DFT results

We ran r2SCAN on ScB12C2 [Imma] and found that its stiffness coefficient c44 is 221 GPa, its stiffness coefficient c55 is 268 GPa and its stiffness coefficient c66 is 211 GPa.
When NbPOCl8 [Pnma] is calculated with r²SCAN+rVV10 shifted to the HSE06 gap, the direct absorption onset at α = 1 μm⁻¹ is 3.68 eV, the calculated absorption onset energy minus bandgap is 0.07 eV, the direct absorption onset at α = 10 μm⁻¹ is 4.04 eV, the coefficient of direct absorption for 589 nm light is 0.00 per μm and the theoretical maximum power conversion efficiency of a 0.5 μm thick solar cell from direct absorption is 0.5 %.
We ran r2SCAN on InAuPdMg [F-43m] and found that its average Bader volume per Mg atom is 5.7 Å3, its average Bader volume per Pd atom is 21.8 Å3, its average Bader volume per Au atom is 25.3 Å3 and its average Bader volume per In atom is 17.1 Å3.
When BaNiSe2O6 [Pnma] is calculated with HSE06, the calculated electronic band gap is 5.12 eV.
When SnZn2Te4 [P-42m] is calculated with r²SCAN + spin-orbit coupling (remark: The undoped crystal's own electrons and holes change the coefficient by 10 μV/K or more up to 10¹⁹ per cm³ at 300 K, up to 10²⁰ at 600 K and up to 10²⁰ at 900 K, and the second set's often at heavier doping and lower temperature too. Those values, of which some even have their sign reversed, hang on the gap, and on giving electrons and holes the same relaxation time. r2SCAN usually makes a gap too narrow. HSE06 gives these bands a gap of 0.19 eV), the undoped Seebeck coefficient at room temperature in the density-of-states scattering model is -130 μV K⁻¹, the undoped Seebeck coefficient at 600 K in the density-of-states scattering model is -117 μV K⁻¹ and the undoped Seebeck coefficient at 900 K in the density-of-states scattering model is -108 μV K⁻¹.
When TaYSi [P4/nmm] is calculated with r2SCAN (remark: metallic, and in good metals electrons carry most of the heat), the Pugh ratio (K/G) is 1.82, the longitudinal speed of sound is 4.95 km/s, the shear wave velocity is 2.79 km/s, the average sound velocity is 3.10 km/s, the TD is 336 K and the κ_min is 0.78 W/(m K).
We ran r2SCAN on titanite-type CaGe2O5 [C2/c] and found that its dν/dP of the highest-wavenumber mode is 6.6 cm-1/GPa, its Gruneisen parameter of the highest phonon mode is 1.01, its smallest Gruneisen parameter of phonon modes at 50 cm-1 and above is -1.9 and its elastic bulk modulus is 135 GPa.
We ran r²SCAN+U+rVV10 on V3TeBr4Cl3 [P1] and found that its energy above the convex hull is 139 meV atom⁻¹, its ρ is 4.12 g cm⁻³ and its energy of formation including the spin-orbit interaction is -1.069 eV/atom.